DFT results

## triclinic Ag$_2$ZnSiTeS$_3$ (space group P1)
r2SCAN+rVV10 results
net moment per formula unit: 0.00 μB

## AuCrS2 (space group P-3m1, No. 164)
DFT-PBE results
remark: another spin order may be lower
total magnetic moment: 3.00 μB per formula unit

## Sr4MnRuO8 (space group Cmmm)
r2SCAN+U results
total magnetic moment: 0.00 μB per formula unit

## MnCN2 (space group R-3m)
vdW-DF-C09 results
net magnetisation per formula unit: 0.00 μ_B

## Zn2OS (space group I-42d)
DFT-r2SCAN results
net moment per formula unit: 0.00 μB

## Pt2ThSe4 (space group P4/mnc)
DFT-r2SCAN results
magnetic moment: 0.00 μB/formula unit

## tetragonal Hg$_2$Cr$_3$O$_8$ (space group P4bm)
PBE+U results
remark: another spin order may be lower
net magnetisation per formula unit: 2.00 μ_B

## Ta7Te4Se9 (space group P1)
r2SCAN+rVV10 results
remark: the magnetic order is undecided
net moment per formula unit: 0.03 μB

## tetragonal Cu$_{16}$AlB$_{15}$Se$_{32}$ (space group I-4)
r2SCANh results
total spin moment: 0.00 μB/formula unit

## orthorhombic PrLuO$_3$ (space group Pnma)
r2SCANh results
remark: 4f moments left out
magnetic moment per formula unit: 0.00 μB

## rhombohedral CoMnO$_3$ (space group R-3)
r2SCAN+U results
magnetic moment: 0.00 μB per formula unit

## tetragonal SrCrO$_2$ (space group P4/mmm)
DFT-PBEsol results
remark: not the ground state
total spin moment per formula unit: 2.91 μB

## tetragonal NbSn$_{13}$ (space group P4/m)
DFT-r2SCAN results
remark: the magnetic order is undecided
net moment: 0.36 μB/formula unit

## tetragonal TaFePt$_6$ (space group P4/mmm)
DFT-r2SCAN results
magnetic moment per formula unit: 4.2 μB

## orthorhombic BiTaO$_4$ (bismuth orthotantalate) (space group C222$_1$)
DFT-r2SCAN results
magnetic moment: 0.00 μB per formula unit

## tetragonal ZrTi$_2$Au (space group P4$_2$/mmc)
DFT-r2SCAN results
magnetic moment per formula unit: 0.00 μB

## monoclinic TlMo$_2$TcTe$_3$ (space group P2$_1$/m)
r2SCAN+rVV10 results
total spin moment: 0.00 μB per formula unit

## cubic ThSi (thorium monosilicide) (space group Fm-3m)
DFT-r2SCAN results
magnetic moment: 0.00 μB per formula unit

## tetragonal Rb$_3$TaO$_4$ (space group I-42m)
r2SCAN+rVV10 results
magnetic moment per formula unit: 0.00 μB

## cubic Fe$_3$ZnAl$_4$ (space group Im-3m)
DFT-PBEsol results
total magnetic moment: 0.00 μB per formula unit

## Ba4La2Co6O13 (space group Fmmm)
DFT-r2SCAN results
total magnetic moment per formula unit: 0.00 μB

## trigonal KVWBr$_6$ (space group P3)
r2SCAN+U+rVV10 results
magnetic moment: 0.00 μB per formula unit

## melilite-type K$_2$CoV$_2$O$_7$
r2SCAN+U results
remark: the magnetic order is undecided
magnetic moment: 3.0 μB/formula unit

## tetragonal Cs$_2$MoOBr$_5$ (space group I4mm)
DFT-r2SCAN results
remark: another spin order may be lower
total magnetic moment per formula unit: 1.00 μB